Calculated properties

[r2SCAN] InGa3O6 in Cm, at 600 K: median MFP of heat-carrying phonons = 4.2 nm, median phonon group velocity (heat-carrying modes) = 2.7 km s⁻¹, median heat-carrier lifetime = 1.8 ps
[r2SCAN+rVV10] Cu2HgSnTe3S in Cm, #8, absolute temperature 300 K: median MFP of heat-carrying phonons = 60 nm, median phonon group velocity (heat-carrying modes) = 1.6 km s⁻¹, median heat-carrier lifetime = 38 ps